Simulation summary

triclinic La₄MnFe₃O₁₂ [P1̄]
functional: PBE+U
remark: another spin order may be lower
magnetic moment: 1.0 μB per formula unit

L21 VCo₂Ga
functional: PBEsol
total spin moment: 2.00 μB/formula unit

triclinic MgFe₂O₃ [P1̄]
functional: r2SCAN+U
total spin moment: 0.00 μB per formula unit

Sc2ZrNi3Si3 [P-6m2]
functional: r²SCAN
remark: the magnetic order is undecided
magnetic moment per formula unit: 0.33 μB

trigonal TlMnAsI₆ [P312]
functional: r2SCAN+U+rVV10
total magnetic moment: 0.00 μB/formula unit

tetragonal Ba₂Mn₃Sb₂Te₂ [P4̄m2]
functional: r²SCAN
total magnetic moment: 5.00 μB per formula unit

orthorhombic Na₃TcCl₈ [C222]
functional: r2SCAN+rVV10
net magnetic moment: 2.00 μB per formula unit

rhombohedral Mg₂Mn₃O₈ [R3̄m]
functional: r2SCAN+U
total spin moment per formula unit: 9.00 μB

orthorhombic Os₃IrB₄ [Amm2]
functional: r²SCAN
net magnetic moment per f.u.: 0.00 Bohr magnetons

hexagonal V₂CSb [P6₃/mmc]
functional: r²SCAN
magnetic moment: 0.00 μB/formula unit

CrRu12Ge10As [P3]
functional: r²SCAN
remark: the magnetic order is undecided
magnetic moment per formula unit: 2.89 μB

orthorhombic La₂CoSb₃ [Ibca]
functional: r2SCAN+rVV10
net moment per formula unit: 0.61 μB